compound; symmetry; system; method; remark; result
RbYSnCl6; P312; -; HSE; -; "theoretical min. direct gap 4.82 eV; theoretical band gap with SOC 4.59 eV; theoretical smallest same-k valence-to-conduction gap with SOC 4.59 eV"
ZrN(100) on a SnSe2(0001) substrate; -; -; r2SCAN+rVV10; this method failed a lab check: work of separation; ideal work of separation (W_sep) 1.62 J/m^2
Bi2In4S9 (101); P21/m; terminated by Bi over S, from the bulk band edges; HSE; -; surface EA 3.19 eV
RbEuI3; Cmcm; T = 300 K; r2SCAN+rVV10; -; "median velocity of phonons carrying heat along the worst-conducting direction 0.78 km s⁻¹; median phonon lifetime (heat-carrying modes, minimum-κ direction) 7.0 ps"